Computed values

Formula & Space group & Method & Result \\
\hline
spinel CoRh$_{2}$O$_{4}$ & - & MACE-MPA-0 (machine-learned potential) & cell volume V 637.7 Å³; number of formula units Z 8 \\
V$_{4}$AuC$_{2}$S & P-6m2, #187 & PBEsol & cell volume V 92.08 Å³; number of formula units Z 1; volume per atom 11.51 Å³ \\
Sc$_{2}$NiGa$_{3}$ & P3m1, #156 & PBEsol & cell volume V 99.18 Å³; number of formula units Z 1; volume per atom 16.53 Å³ \\
tetragonal CaTiO$_{3}$ & - & PET-MAD-S 1.6 (machine-learned potential) & cell volume V 223.5 Å³; number of formula units Z 4 \\
YPd$_{2}$Si$_{2}$ & I4/mmm, #139 & r2SCAN+SOC & cell volume V 169.6 Å³; number of atoms in the cell 10 \\
EuPt$_{4}$Ge$_{12}$ & Im-3, #204 & r2SCAN & cell volume V (34 atoms) 649.4 Å³; volume per atom 19.10 Å³ \\
CdZn$_{3}$S$_{4}$ & P-4m2, #115 & PBEsol & cell volume V 163.8 Å³; number of formula units Z 1 \\
ZnZr$_{3}$N$_{4}$ & I4/mmm, #139 & MACE-MPA-0 (machine-learned potential) & cell volume V 187.6 Å³; number of atoms in the cell 16 \\
MgZn$_{3}$O$_{4}$ & P-43m, #215 & PBEsol & cell volume V 94.41 Å³; number of formula units Z 1 \\
CuInW2O8 & P2 & PBEsol & cell volume V 137.9 Å³; number of formula units Z 1 \\
RuNi & P4/nmm, #129 & r2SCAN & cell volume V (Z = 2) 48.47 Å³ \\
Al$_{5}$P$_{2}$AsSb$_{2}$ & I-4m2, #119 & revTPSS & cell volume V (20 atoms) 486.8 Å³ \\
C$_{13}$H$_{10}$N$_{2}$O$_{8}$ & P-1, #2 & r2SCAN+rVV10 & cell volume V (Z = 2) 605.9 Å³; volume per atom 9.180 Å³ \\
CdZn$_{2}$Te$_{3}$ & Cmc2$_{1}$, #36 & HSE06 & cell volume V 743.5 Å³; number of formula units Z 4 \\
SrBiAsO$_{6}$ & P312, #149 & SevenNet-0+D3(BJ) (machine-learned potential) & cell volume V 129.8 Å³; number of atoms in the cell 9 \\
NbWS4 & P-6m2 & rev-vdW-DF2 & cell volume V 111.4 Å³; number of formula units Z 1 \\
Ba$_{2}$CmWO$_{6}$ & C2/m, #12 & r2SCAN+U & cell volume V (20 atoms) 310.8 Å³; volume per atom 15.54 Å³ \\
Ru$_{7}$Co & Fm-3m, #225 & PBEsol & cell volume V 416.1 Å³; number of atoms in the cell 32; volume per atom 13.00 Å³ \\
Zr$_{3}$Ir & Pm-3n, #223 & PET-OMat-S (machine-learned potential) & cell volume V (8 atoms) 159.3 Å³; volume per atom 19.91 Å³ \\
1T-NbTe$_{2}$ & - & vdW-DF3-opt2 & cell volume V 79.82 Å³; number of atoms in the cell 3; volume per atom 26.61 Å³ \\
KGdPt$_{6}$B$_{2}$ & P6/mmm, #191 & r2SCAN & cell volume V 198.6 Å³; number of formula units Z 1 \\
GaAl$_{3}$Sb$_{4}$ & Pmm2, #25 & r2SCAN & cell volume V 226.0 Å³; number of formula units Z 1 \\
LaAlGe & P6$_{3}$/mmc, #194 & r2SCAN & cell volume V (6 atoms) 142.0 Å³ \\
TiTaGe & P4/nmm, #129 & mBEEF & cell volume V 99.81 Å³; number of atoms in the cell 6; volume per atom 16.64 Å³ \\
Al$_{4}$GaP$_{5}$ & I-4, #82 & PBEsol & cell volume V 408.1 Å³; number of atoms in the cell 20 \\
Zn$_{16}$GaAl$_{15}$O$_{16}$N$_{16}$ & Cm, #8 & r2SCANh & cell volume V 1408 Å³; number of formula units Z 2; volume per atom 11.00 Å³ \\
hcp Mg & P63/mmc & MEAM (force field) & cell volume V 46.34 Å³; number of atoms in the cell 2 \\
TiNiPtAl & F-43m, #216 & PBEsol & cell volume V 220.0 Å³; number of atoms in the cell 16 \\
TaZn & P4/mmm & r2SCAN+SOC & cell volume V (Z = 1) 31.49 Å³; volume per atom 15.74 Å³ \\
Ag$_{3}$CoAl$_{4}$ & P4/mmm, #123 & TM & cell volume V 118.5 Å³; number of atoms in the cell 8 \\
IrRhZnGa & F-43m & PET-OMat-S (machine-learned potential) & cell volume V 223.1 Å³; number of atoms in the cell 16; volume per atom 13.94 Å³ \\
MgZn$_{3}$Se$_{4}$ & Cc, #9 & r2SCAN+D3(BJ)-ATM & cell volume V 746.5 Å³; number of formula units Z 4 \\